Calculated properties

| crystal | space group | functional | result |
|---|---|---|---|
| AsNbPTa | No. 44 | DFT-PBE | conventional cell volume 134.5 Å³; number of formula units Z 2 |
| AuInS2 | No. 166 | DFT-r2SCAN | conventional cell volume (hexagonal axes, Z = 3) 286.8 Å³ |
| Cu3PSe2S2 | Pmn21 | DFT-r2SCAN | conventional cell volume (16 atoms) 299.2 Å³ |
| AsBiCa2OSr2 | No. 107 | DFT-r2SCAN | conventional cell volume (14 atoms) 376.1 Å³; volume per atom 26.87 Å³ |
| AsGaNi5Zn3 | No. 160 | r²SCAN+rVV10 | conventional cell volume (hexagonal axes) 351.3 Å³; number of atoms in the cell 30; volume per atom 11.71 Å³ |
| HfO8TiV2 | No. 6 | DFT-PBEsol | conventional cell volume 199.3 Å³; number of formula units Z 1 |
| B2 FeTi | - | DFT-PBE | conventional cell volume (Z = 1) 25.86 Å³; volume per atom 12.93 Å³ |
| N2Zr5 | No. 15 | DFT-r2SCAN | conventional cell volume (28 atoms) 485.5 Å³ |
| As3B7P2Sb2 | No. 160 | GAM | conventional cell volume (hexagonal axes, 42 atoms) 598.2 Å³ |
| dicalcium magnesium disilicate | No. 113 | B3LYP | conventional cell volume (24 atoms) 313.0 Å³ |
| AsHf2Mg2P3 | No. 6 | DFT-HSE06 | conventional cell volume (8 atoms) 153.2 Å³ |
| BaCoO2 | No. 152 | DFT-PBEsol | conventional cell volume (12 atoms) 191.3 Å³ |